Simulation summary

According to r²SCAN, Mo5Rh6Pd in Immm has an average QTAIM charge of Mo of 0.75 e, an average QTAIM charge of Rh of -0.56 e and an average QTAIM charge of Pd of -0.37 e. According to r2SCAN+U, trigonal thallium calcium nickel fluoride (Tl3CaNi2F9) in P-3m1, No. 164 has an average QTAIM charge of Tl of 0.88 e, an average QTAIM charge of Ca of 1.67 e, an average QTAIM charge of Ni of 1.50 e and an average QTAIM charge of F of -0.81 e. At the r²SCAN level, Ti4Ni3Rh2 in C2/m shows an average QTAIM charge of Ti of 1.34 e, an average QTAIM charge of Ni of -0.83 e and an average QTAIM charge of Rh of -1.44 e. At the r²SCAN level, LuNi2Si2 in I4/mmm shows an average QTAIM charge of Lu of 1.71 e, an average QTAIM charge of Ni of -0.64 e and an average QTAIM charge of Si of -0.22 e. At the r²SCAN level, tetragonal calcium platinum nitride (Ca4Pt2N) in I4/mmm, No. 139 shows an average QTAIM charge of Ca of 1.38 e, an average QTAIM charge of Pt of -1.80 e and an average QTAIM charge of N of -1.94 e. According to r²SCAN, hexagonal Zr2Fe3Al intermetallic in P63/mmc, No. 194 has an average QTAIM charge of Zr of 1.26 e, an average QTAIM charge of Fe of -0.99 e and an average QTAIM charge of Al of 0.46 e. At the r2SCAN+U level, monoclinic Fe2Pd(P2O7)2 in P21/c, No. 14 shows an average QTAIM charge of Fe of 2.10 e, an average QTAIM charge of Pd of 1.01 e, an average QTAIM charge of P of 3.90 e and an average QTAIM charge of O of -1.49 e. At the r²SCAN level, monoclinic KPb2P5O15 in Pc, No. 7 shows an average QTAIM charge of K of 0.90 e, an average QTAIM charge of Pb of 1.59 e, an average QTAIM charge of P of 3.86 e and an average QTAIM charge of O of -1.56 e. According to r²SCAN, rhombohedral copper magnesium oxide (Cu2MgO4) in R3m, No. 160 has an average QTAIM charge of Cu of 1.40 e, an average QTAIM charge of Mg of 1.75 e and an average QTAIM charge of O of -1.14 e. At the r2SCAN+rVV10 level, trigonal lithium silver iodide (LiAgI2) in P3m1, No. 156 shows an average QTAIM charge of Li of 0.89 e, an average QTAIM charge of Ag of 0.34 e and an average QTAIM charge of I of -0.61 e. According to r²SCAN, monoclinic sodium cadmium zirconium sulfide (Na2CdZrS4) in P2/m, No. 10 has an average QTAIM charge of Na of 0.86 e, an average QTAIM charge of Cd of 1.02 e, an average QTAIM charge of Zr of 2.24 e and an average QTAIM charge of S of -1.25 e. According to r2SCAN+rVV10, trigonal GdYCBr2 in P3m1, No. 156 has an average QTAIM charge of Gd of 1.77 e, an average QTAIM charge of Y of 1.90 e, an average QTAIM charge of C of -2.23 e and an average QTAIM charge of Br of -0.72 e. At the r2SCAN+rVV10 level, monoclinic sodium plutonium bromide (NaPuBr4) in C2/m, No. 12 shows an average QTAIM charge of Na of 0.88 e, an average QTAIM charge of Pu of 1.91 e and an average QTAIM charge of Br of -0.70 e. According to r²SCAN, tetragonal CaAl11 intermetallic in I41/amd, No. 141 has an average QTAIM charge of Ca of 1.39 e and an average QTAIM charge of Al of -0.13 e. According to r²SCAN, rhombohedral La2Au17 intermetallic in R-3m, No. 166 has an average QTAIM charge of La of 1.84 e and an average QTAIM charge of Au of -0.22 e. At the r2SCAN+rVV10 level, rhombohedral sodium silver bromide (Na3Ag5Br8) in R-3m, No. 166 shows an average QTAIM charge of Na of 0.87 e, an average QTAIM charge of Ag of 0.53 e and an average QTAIM charge of Br of -0.66 e. At the r²SCAN level, monoclinic Nb2Rh2Pd intermetallic in C2/m, No. 12 shows an average QTAIM charge of Nb of 1.16 e, an average QTAIM charge of Rh of -0.82 e and an average QTAIM charge of Pd of -0.67 e. At the r²SCAN level, monoclinic ordered Na0.5Li0.5CuO2 in Cm, No. 8 shows an average QTAIM charge of Na of 0.87 e, an average QTAIM charge of Li of 0.90 e, an average QTAIM charge of Cu of 1.27 e and an average QTAIM charge of O of -1.08 e. At the r²SCAN level, Sc3Si in P42/n shows an average QTAIM charge of Sc of 0.89 e and an average QTAIM charge of Si of -2.67 e. According to r²SCAN, double perovskite NaNd2IrO6 has an average QTAIM charge of Na of 0.86 e, an average QTAIM charge of Nd of 2.22 e, an average QTAIM charge of Ir of 1.99 e and an average QTAIM charge of O of -1.22 e. At the r2SCAN+rVV10 level, monoclinic thallium yttrium telluride (Tl5YTe4) in C2/m, No. 12 shows an average QTAIM charge of Tl of 0.39 e, an average QTAIM charge of Y of 1.86 e and an average QTAIM charge of Te of -0.96 e. According to r2SCAN+rVV10, tetragonal P4N4Cl8 in P42/n, No. 86 has an average QTAIM charge of P of 3.37 e, an average QTAIM charge of N of -2.14 e and an average QTAIM charge of Cl of -0.61 e. According to r²SCAN, La4AlSn3 in Pmm2 has an average QTAIM charge of La of 1.28 e, an average QTAIM charge of Al of -0.68 e and an average QTAIM charge of Sn of -1.48 e. At the r²SCAN level, trigonal molybdenum platinum carbide (Mo2PtC) in P-3m1, No. 164 shows an average QTAIM charge of Mo of 1.06 e, an average QTAIM charge of Pt of -0.71 e and an average QTAIM charge of C of -1.41 e.